Computed values

Calculations on NbTi5C3N3 (P4mm) with r2SCAN+SOC yield a DOS within ~0.4 eV of E<sub>F</sub> of 0.322 states/eV per atom.
Calculations on Y4RuIn (F-43m) with r²SCAN yield an unscreened free-carrier plasma energy ħω_p of 1.33 eV, a position of the lowest plasmon resonance of 12.10 eV, a solar absorptance of an opaque sample of 43 %, a luminous transmittance of a 10 nm thick film of 21 % and a mean imaginary dielectric constant ε₂ due to interband transitions at wavelengths of 800 to 2500 nm of 38.